We ran r2SCAN on Cu5Al2 (No. 66) and found that its colour CIELAB (L*) is 89, its colour CIELAB (a*) is -2, its colour CIELAB (b*) is 23 and its colour CIELAB (C*) is 23.
When Ti3PdPt2In2Al (No. 38) is calculated with r2SCAN, the sizes of spin moments (with spin-orbit coupling, Ti) is 0.56 μB.
When K2PdCd2Cl8 (No. 12) is calculated with HSE06 (remark: doubtful: two programs disagree under PBEsol), the mean distance to the nearest neighbour is 2.499 Å and the lattice constant a is 11.71 Å.
When KUPuBr6 (P-31c) is calculated with r2SCAN+U, the site moments (U) is 2.82 μB and the site moments (Pu) is 5.54 μB.